When rhombohedral BaIrGa2 in R-3m is calculated with PBEsol, the cell volume (hexagonal axes) is 276.0 Å³, the number of atoms in the cell is 12 and the volume per atom is 23.00 Å³.
We ran r2SCAN on orthorhombic Ba2PN3 in Cmce and found that its cell volume (Z = 8) is 803.5 Å³ and its volume per atom is 16.74 Å³.
When cubic Mn4Ni3CuAs4 in P-43m is calculated with r2SCAN, the cell volume is 181.2 Å³ and the number of atoms in the cell is 12.
We ran r2SCAN+rVV10 on TlCaI3 in Pnma and found that its cell volume (20 atoms) is 774.6 Å³ and its volume per atom is 38.73 Å³.
When tetragonal Ni7Ga in I4/mmm is calculated with PBEsol, the cell volume (Z = 2) is 170.6 Å³.
When TaGe2 in Fddd is calculated with HSEsol+SOC, the cell volume (Z = 8) is 378.0 Å³.
When orthorhombic PdNiPtSi2 in Pmc21 is calculated with PET-OMat-S (machine-learned potential), the cell volume (10 atoms) is 135.8 Å³.
When tetragonal Sr3CaZr4O12 in P-42m is calculated with PBEsol, the cell volume is 269.7 Å³ and the number of formula units Z is 1.
We ran r2SCAN on monoclinic Ca2Ag3Au in Cm and found that its cell volume is 273.2 Å³, its number of formula units Z is 2 and its volume per atom is 22.77 Å³.
When anatase HfO2 in I41/amd is calculated with CHGNet 0.3.0 (machine-learned potential), the cell volume (12 atoms) is 170.5 Å³ and the volume per atom is 14.21 Å³.
When monoclinic MnTi2O6 in C2/m is calculated with r2SCAN+U, the cell volume is 397.8 Å³ and the number of formula units Z is 4.
When monoclinic Li2MgY3S6 in C2/m is calculated with HSE06, the cell volume (Z = 2) is 472.7 Å³.